Calculated properties

Sn$_{5}$Fe$_{2}$Hf$_{4}$ (P2/m)
functional: r²SCAN
principal EFG component V$_{zz}$ at the Fe site: -4.08 ×10²¹ V/m²
Fe quadrupolar asymmetry parameter η$_{Q}$: 0.11

ScGe$_{3}$N$_{5}$ (P6$_{3}$/mmc)
functional: r²SCAN
mean atomic volume: 10.3 A^3/atom

Pd$_{5}$YP$_{2}$ (Immm)
functional: r²SCAN
spectral width of the indefinite-permittivity range: 0.00 eV
mean imaginary part of the interband dielectric function from 800 to 2500 nm: 34

SrInAs (Pnma)
functional: HSE06 + SOC
σ/τ (undoped, 300 K): 32 ×10¹⁸ per Ω m s
σ/τ (undoped, 600 K): 35 ×10¹⁸ per Ω m s
σ/τ (undoped, 900 K): 41 ×10¹⁸ per Ω m s

AuPd$_{6}$Fe$_{2}$ (C2/m)
functional: r²SCAN
volume magnetization μ$_{0M}$: 0.74 T
degree of spin polarisation at the Fermi energy: -60 %

Bi8TiF6 (P1)
functional: r²SCAN
mean atomic volume: 26.2 A^3/atom

melt-quenched amorphous TiO$_{2}$, oxygen self-interstitial
functional: HSE
remark: this method missed its lab check; a learned potential made the glass
1σ site-to-site variation in the vertical trap level above E$_{V}$, charge state change +1 to 0: 0.39 eV
1σ site-to-site variation in the vertical trap level above E$_{V}$, charge state change 0 to +1: 0.26 eV
1σ site-to-site variation in the vertical trap level above E$_{V}$, charge state change -1 to -2: 0.52 eV

ZnRb$_{6}$Br$_{8}$ (R$\bar{3}$)
functional: r2SCAN+rVV10
ΔE$_{hull}$: 70 meV per atom
E$_{coh}$: 2.99 eV/atom
ρ: 3.79 g/cm^3

SnK$_{4}$Te$_{2}$Se$_{2}$ (Pnma)
functional: r2SCAN+rVV10
incompressibility: 15 GPa

amorphous Si$_{0.2}$Ti$_{0.8}$O$_{2}$/4H-SiC insulator-semiconductor interface
functional: r2SCAN with hybrid band edges
remark: a learned potential made the glass
valence-edge offset (barrier for holes from 4H-SiC into Si0.2Ti0.8O2): 2.12 eV

MnVTa (Imma)
functional: r²SCAN
elastic shear modulus: 100 GPa
Young's modulus: 255 GPa
ν: 0.27
ρ: 11.2 g/cm^3
bulk modulus of elasticity: 189 GPa
elastic anisotropy (universal index): 0.13

PdTiZr (P4/nmm), biaxial ε$_{∥}$ = -1.6%, (001) plane
functional: EAM (force field)
remark: doubtful: it relaxed to a cell whose proportions differ from the given one's by over 8%; without LO-TO splitting
maximum zone-center phonon frequency (no LO-TO splitting): 236 cm-1

tripotassium hexafluorocuprate (K$_{3}$CuF$_{6}$) (P2$_{1}$/c)
functional: r²SCAN
K 3p PDOS per atom integrated over occupied states: 6.0
occupied K 3p band centre relative to the VBM: -9.99 eV
Cu 3d PDOS per atom integrated over occupied states: 8.7
occupied Cu 3d band centre relative to the VBM: -2.96 eV
F 2p PDOS per atom integrated over occupied states: 5.7
occupied F 2p band centre relative to the VBM: -1.56 eV

titanite-type MnSi$_{2}$O$_{5}$
functional: r2SCAN+U
incompressibility: 159 GPa

Cu8AuSe6 (R-3)
functional: r²SCAN
lightness (L*): 64
a*: 1
yellowness (b*): -6
C* value in CIELAB color space: 6

CsCl-type RhMg (Pm-3m)
functional: DFT-LDA
remark: doubtful: the average over energy may be far from the value at the Fermi level itself, and can even change the other way
DOS near E$_{F}$ (about ±0.2 eV): 0.676 states/eV per atom

VZrSb (I4/mmm)
functional: r²SCAN
theoretical band-gap energy (incl. SOC): 0.00 eV

hexagonal tungsten monocarbide (P$\bar{6}$m2), +3% (11$\bar{2}$0) biaxial strain, out-of-plane dimension fixed
functional: r2SCAN+SOC
DOS near E$_{F}$ (about ±0.2 eV): 0.121 states/eV per atom
ΔE vs. the undeformed cell: 56.40 meV per atom
average in-plane stress (σ$_{xx}$ + σ$_{yy}$)/2 (tensile > 0): 27.07 GPa

melt-quenched amorphous germanium-silicon-tellurium-sulfur (22 at.% Ge, 24 at.% Si, 6 at.% Te and 48 at.% S)
functional: r2SCAN+rVV10
remark: a learned potential made the glass
harmonic lattice specific heat C$_{V}$ at 500 K: 0.513 J/g·K
harmonic lattice specific heat C$_{V}$ at 600 K: 0.522 J/g·K

RbBr·H2O (Pmma)
functional: r2SCAN+rVV10
ΔE$_{hull}$: 35 meV per atom
E$_{coh}$: 3.37 eV/atom
ρ: 2.72 g/cm^3

CrPSe$_{3}$S (C2/m), T = 600 K
functional: r2SCAN+rVV10
ω at 50% κ$_{ph}$ accumulation: 37 cm-1
ω at 90% κ$_{ph}$ accumulation: 119 cm-1

GaCaBa (I4mm)
functional: r²SCAN
principal EFG component V$_{zz}$ at the Ca site: 1.69 ×10²¹ V/m²
modulus of the calcium nuclear quadrupole coupling e²Qq/h: 1.67 MHz
frequency of the uppermost Ca NQR line: 0.358 MHz

Ni$_{2}$Sc$_{5}$ (Ibam)
functional: r²SCAN
interband contribution to ε$_{2}$ at 0.5 eV: 42
interband contribution to ε$_{2}$ at 0.75 eV: 32
interband contribution to ε$_{2}$ at 1 eV: 23
interband contribution to ε$_{2}$ at 1.25 eV: 25
interband contribution to ε$_{2}$ at 1.5 eV: 26
interband contribution to ε$_{2}$ at 2 eV: 18

C$_{16}$H$_{16}$N$_{4}$O$_{4}$ (P$\bar{1}$)
functional: r2SCAN+rVV10
C24: 4.6 GPa
C25: 16.6 GPa
C26: 23.7 GPa
C34: -3.7 GPa
C35: 17.1 GPa
C36: 17.5 GPa

CoPbGeO$_{4}$ (P6$_{3}$)
functional: r2SCAN+U
remark: with spin-orbit coupling
formation energy with respect to competing phases: 32 meV per atom

low quartz (silicon(IV) oxide), fluorine incorporated on the oxygen sublattice next to carbon incorporated on the oxygen sublattice
functional: r²SCAN
remark: the host may rearrange around C_O–F_O(+3); C_O–F_O(+3) may not be converged; C_O–F_O(+1) has rearranged away from the named sites
(+1/+3) CTL above the VBM: 0.09 eV

OsCl$_{2}$F$_{2}$ (Cmmm)
functional: r2SCAN+rVV10
band gap pressure coefficient: -57.8 meV/GPa
theoretical dE_g/d ln V: 1.23 eV
theoretical rate of change of the minimum vertical gap with the natural logarithm of volume: 1.40 eV
logarithmic derivative of the magnetic moment with respect to volume: 0.17
bulk modulus of elasticity: 21.3 GPa

magnesium metaphosphate (MgP$_{2}$O$_{6}$) (C2/c), zinc incorporated on the magnesium sublattice, Wyckoff position 4c at (0.25, 0.25, 0), growth conditions giving the defect its lowest formation energy
functional: r2SCAN with HSE06 band edges
midgap formation energy: 0.10 eV

C$_{12}$H$_{16}$O$_{6}$ (P$\bar{1}$)
functional: r2SCAN + SOC
SOC-induced valence-band spin splitting: 0.00 meV
k-linear spin-splitting coefficient of the valence band: 0.00 eV Å
energy separation of the spin-split conduction bands: 0.00 meV
k-linear conduction-band spin-splitting coefficient: 0.00 eV Å

PtLaI (P$\bar{3}$m1), biaxial ε$_{∥}$ = +2.25%, (0001) plane
functional: r2SCAN+D3(BJ)
lowest optical-branch frequency at the BZ center (negative for an imaginary mode): 40.55 cm-1

ZrPt$_{2}$Ba$_{3}$O$_{9}$ (P6$_{3}$/mmc)
functional: r²SCAN
mean on-site interatomic force constant (IFC) for Ba: 82 N/m
mean on-site interatomic force constant (IFC) for Pt: 679 N/m
mean on-site interatomic force constant (IFC) for Zr: 369 N/m
mean on-site interatomic force constant (IFC) for O: 195 N/m

Rb2Tl2PtO6 (C2/m)
functional: r2SCAN shifted to the HSE06 gap
RI (λ = 589 nm, ⊥ ab plane): 2.04
real part of the refractive index for E ∥ b at 589 nm: 2.47
a-axis refractive index at 589 nm: 2.49